First-principles data

At the SevenNet-0 (machine-learned potential) level, tetragonal Cu2InGaSe4 (space group I-4, No. 82) (-1% uniaxial strain along [110]) (remark: without LO-TO splitting) shows a highest Γ-point phonon frequency of 208 cm-1.
According to PET-OMAD-S (machine-learned potential), monoclinic ScYN2 (space group P2/m, No. 10) (remark: without LO-TO splitting) has a highest Γ-point phonon frequency of 637 cm-1.
According to DFT-PBEsol, Be2Cd2HgS5 (space group R3m) (remark: without LO-TO splitting) has a highest Γ-point phonon frequency of 622 cm-1.